compound & space group & case & functional & remark & result \\
\hline
C$_{20}$H$_{18}$Fe$_{3}$N$_{4}$O$_{18}$ & P$\bar{1}$ & - & r2SCAN+rVV10 & - & E above hull 166 meV per atom; cohesive energy of the solid 5.15 eV/atom; volumetric mass density 2.29 g/cm^3 \\
ordered CdS$_{0.75}$Te$_{0.25}$ & Pmn2$_{1}$ & - & r²SCAN & - & cell volume per atom 27.6 A^3/atom \\
Zr4AgN2 & Cmcm & - & r²SCAN & - & real part of the dielectric constant at a wavelength of 633 nm 1.2; imaginary dielectric function ε$_{2}$(633 nm) 18 \\
Nb$_{2}$MoRu & P4/mmm & neutral Nb monovacancy (V$_{Nb}$), 32-atom host supercell, chemical potentials taken from the elemental phases & r²SCAN & - & formation energy E$_{f}$ 3.80 eV \\
cubic Y2O3 & Ia-3 & K on Y's site, site 8a at 0 0 0 & DD-RSH-CAM & further charges may be stable & (-/2-) defect level above the top of the valence band 2.48 eV; (-/2-) defect level below the bottom of the conduction band 4.58 eV \\
C$_{8}$H$_{8}$B$_{2}$F$_{4}$ & P2$_{1}$/c & - & r2SCAN+rVV10 & - & stiffness matrix element C$_{44}$ 9.5 GPa; stiffness matrix element C$_{55}$ 9.0 GPa; stiffness matrix element C$_{66}$ 6.7 GPa; stiffness matrix element C$_{15}$ 1.8 GPa; stiffness matrix element C$_{25}$ -2.1 GPa; stiffness matrix element C$_{35}$ 1.4 GPa \\
P63/mmc Ti3Al(10-10) on C2/m Al2O3(100) & - & - & r2SCAN+rVV10 & this method failed a lab check: work of separation & work of separation (WoS) 1.42 J m-2 \\
Sr$_{3}$GeO$_{5}$ & P4/ncc & Al-for-Ge substitution (Al$_{Ge}$) & HSE & further charges may be stable & acceptor ionization energy (0/-) 0.61 eV; (0/-) defect level below the bottom of the conduction band 4.02 eV \\
aluminum nitride (AlN) & - & C–Ti complex (C$_{N}$–Ti$_{Al}$) & HSE & - & association energy (C$_{N}^{×}$ + Ti$_{Al}^{•}$ -> (C$_{N}$-Ti$_{Al}$)$^{•}$, energy cost of separating the pair) 0.22 eV; association energy (C$_{N}$′ + Ti$_{Al}^{•}$ -> (C$_{N}$-Ti$_{Al}$)$^{×}$, energy cost of separating the pair) 1.22 eV; association energy (C$_{N}$′ + Ti$_{Al}^{×}$ -> (C$_{N}$-Ti$_{Al}$)′, energy cost of separating the pair) 0.08 eV \\
fcc plutonium dihydride & - & - & r²SCAN & - & reflectivity (450 nm) 25 %; reflectivity (550 nm) 31 %; reflectivity (633 nm) 42 %; reflectivity (650 nm) 43 % \\
ZnBeTe$_{2}$ & I$\bar{4}$2d & hole carriers & HSE06 + SOC & - & thermoelectric power (TEP) at 900 K with doping of 1e+18 per cubic centimetre 600 μV/K; thermoelectric power (TEP) at 900 K with doping of 1e+19 per cubic centimetre 402 μV/K; thermoelectric power (TEP) at 900 K with doping of 1e+20 per cubic centimetre 215 μV/K; thermoelectric power (TEP) at 900 K with doping of 1e+21 per cubic centimetre 82 μV/K \\
K$_{2}$LiAl$_{3}$F$_{12}$ & R$\bar{3}$m & - & r²SCAN & - & electric field gradient V$_{zz}$ at K 0.41 ×10²¹ V/m²; η of the EFG at K 0.00; magnitude of the K quadrupole coupling constant 0.595 MHz; highest-frequency K NQR line 0.297 MHz; electric field gradient V$_{zz}$ at Li 0.056 ×10²¹ V/m²; η of the EFG at Li 0.00 \\
C$_{6}$H$_{8}$GdNO$_{9}$S & P$\bar{1}$ & - & r2SCAN+rVV10 & - & E above hull 99 meV per atom; cohesive energy of the solid 5.06 eV/atom; volumetric mass density 2.57 g/cm^3 \\
KNaMnH$_{9}$ & Pnma & - & r²SCAN & - & splitting of the top two valence bands 0.00 eV \\
Ge2VO6 & P21/c & - & r2SCAN+U & - & E above hull 95 meV per atom; volumetric mass density 4.34 g/cm^3 \\
two-layer pseudowollastonite (CaSiO3) & C2/c & V substituting for Si (site 1 of 2), 1 in 6 & HSE & - & calculated largest energy gap near the Fermi level 3.897 eV; calculated electronic gap between occupied and empty levels 3.897 eV; total spin moment per cell 1 μ_B; largest local magnetic moment (spin contribution) 0.773 μ_B \\